Computed values

* Sr3ScP3 [Pnma], at 300 K: r2SCAN+rVV10 median mean free path of heat-carrying phonons 23 nm, median phonon group velocity (heat-carrying modes) 2.3 km s⁻¹, median τph (heat carriers) 9.6 ps
* LaYSc2S4 [P2/m]: r²SCAN Im ε_inter at ħω = 3 eV 1.4, Im ε_inter at ħω = 5 eV 5.0
* CaAgCrCl6 [P-31c]: r2SCAN+U average volume per atom 24.1 Å3/atom
* TiTaNbMo6 [Fmm2, No. 42]: SevenNet-0 (machine-learned potential) (remark: without LO-TO splitting) highest Γ-point phonon frequency 193 cm⁻¹
* Al0.4375Ga0.5625N/Al0.625Ga0.375N on AlN(0001): HSE06 + spin-orbit coupling conduction band lineup (second layer measured from the first layer) 0.274 eV, calculated bandgap of the first layer 4.26 eV, calculated bandgap of the second layer 4.69 eV
* AlTaO4 [Pnc2, No. 30]: r²SCAN (remark: signs depend on the cell's orientation) Pockels coefficient r33 4.98 pm/V, Pockels coefficient r51 2.42 pm/V, Pockels coefficient r13 1.45 pm/V, Pockels coefficient r42 0.98 pm/V, Pockels coefficient r23 0.34 pm/V
* LaBi3Se6 [P21/m, No. 11], point defect Pb_Bi, at (0.34, 0.25, 0.44), Wyckoff 2e, for the growth condition that minimizes the defect's E_f: r2SCAN+rVV10 with HSE06 band edges (remark: further charges may be stable) charge-state +1 formation energy (EF at the VB maximum) 1.75 eV, charge-state -1 formation energy (EF at the VB maximum) 1.00 eV
* NbPd4Cu [C2/m, No. 12]: r²SCAN (ρλ)_max (worst transport axis) 18.6 ×10⁻¹⁶ Ω m²
* Rb2Li2PuO4 [C2/m, No. 12]: HSE06 calculated minimum direct band gap 3.61 eV
* ZnBeTe2 [Cm, No. 8]: r2SCAN+rVV10 electron band mass 0.41 m_e
* AlGaS2Se [Cmc21, No. 36]: HSE06+D3(BJ) calculated electronic band gap 3.16 eV
* Cu7In6 [R-3m, No. 166], (10-11) surface plane, 4.4 Å thick film: HSE06 (remark: doubtful: it includes the strain energy of another functional's geometry) specific surface energy 0.77 J m⁻²
* ZrTa8Nb2 [C2/m, No. 12]: r²SCAN absorption cross section per unit volume of a small sphere in water from 400 to 700 nm 18 μm²/μm³, absorption cross section per unit volume of a small sphere in water from 700 to 1350 nm 3.5 μm²/μm³
* CaCu2Se2 [P-3m1, No. 164]: HSE06 min. optical phonon freq. at Γ (imag. as negative) 58.28 cm⁻¹
* Cs2Ca2TeO6 [R-3, No. 148]: diffusion Monte Carlo on cohesion (with LDA's fixed nodes, against r2SCAN) ΔE_coh (DMC − DFT) -0.16 eV/atom
* VCrNi14 [P4/mmm, No. 123]: r²SCAN Ni–Ni nearest-neighbor distance 2.46 Å, Cr–Ni nearest-neighbor distance 2.48 Å, V–Ni nearest-neighbor distance 2.48 Å
* CeTcAsN [P4/nmm, No. 129]: r²SCAN partial DOS of Ce 5d states at EF per eV and Ce atom 0.037, partial DOS of Ce 4f states at EF per eV and Ce atom 0.18, partial DOS of Tc 4d states at EF per eV and Tc atom 0.99, partial DOS of As 4s states at EF per eV and As atom 0.003, partial DOS of As 4p states at EF per eV and As atom 0.072, partial DOS of N 2p states at EF per eV and N atom 0.009
* SrPd2As2 [I4/mmm, No. 139]: r²SCAN E_form -0.85 eV/atom
* zincblende InSb [F-43m, No. 216], point defect Gd_In, Gd doping level: 6.25%: HSE06 calculated widest band gap in the vicinity of the Fermi level 0.682 eV, calculated E_LUMO − E_HOMO 0.682 eV, total spin moment ms of the cell 7 μ_B, highest spin moment of any atom 6.938 μ_B; vs measured: undoped InSb (zincblende, F-43m): band gap 0.17 eV (300 K)
* jadeite (NaAlSi2O6) [C2/c, No. 15]: r²SCAN modulus of elasticity in shear 88 GPa, Young's modulus of elasticity 219 GPa; vs measured: shear modulus 84 GPa (clinopyroxene)
* Cs3Rb2AuSbAs [R3m]: r²SCAN harmonic average of the effective mass of holes over crystal directions 1.028 m_e
* MoMnInC [P-3m1, No. 164]: r²SCAN Im ε_inter at ħω = 3 eV 19, Im ε_inter at ħω = 5 eV 14
* Ti2Ga5Ge [P42/nnm, No. 134]: r²SCAN net magnetization 0.00 μ_B/atom
* TiTaVIr [F-43m, No. 216]: r²SCAN elastic constant C11 356 GPa, elastic constant C12 144 GPa, elastic constant C44 89.7 GPa
* PbO [Fm-3m, No. 225]: revTPSS calculated electronic band gap 0.00 eV; vs measured: PbO (phase not stated): band gap 2.8 eV
* YMg4In2 [P42/mnm, No. 136]: r²SCAN partial DOS of Y 4d states at EF per eV and Y atom 1.16, partial DOS of In 5s states at EF per eV and In atom 0.041, partial DOS of In 5p states at EF per eV and In atom 0.48
* V0.25Sc0.75Ni2Sn [Fm-3m, No. 225], substitutionally disordered alloy: r²SCAN E_form -0.45 eV/atom
* Mg(ClO4)2 [P21/c, No. 14]: r²SCAN m* of holes at 3° from the c-axis 4.8 m_e, hole effective mass along b 5.0 m_e, effective mass of holes at 3° to the bc-plane normal 35 m_e
* K2Zr3Cl9 [C2/m, No. 12]: r2SCAN+rVV10 distance to the convex hull 41 meV atom⁻¹, crystal binding energy relative to isolated atoms 4.38 eV/atom, crystallographic density Dx 3.00 g/cm³
* a-Si0.68Al0.32O0.439N0.934: r2SCAN+rVV10 (remark: a learned potential made the glass) minimum thermal conductivity at 300 K (Cahill-Pohl model) 1.5 W/(m K), high-T Cahill-Watson-Pohl minimum thermal conductivity 2.1 W/(m K), P-wave velocity VP 9.07 km s⁻¹, transverse sound speed cT 5.17 km s⁻¹
* γ-SeO2, Se 3d core level, reference: 2H-NbSe2, in space group 194: r²SCAN core-electron binding energy (CEBE) measured from the VB top 56.65 eV, core-electron binding energy shift (ΔCEBE) 3.55 eV, initial-state shift 1.92 eV, core-hole screening contribution to the binding energy shift 1.63 eV
* Mg2AgAlS4 [Aem2]: LDA (remark: doubtful) harmonic average of the effective mass of holes over crystal directions 1.135 m_e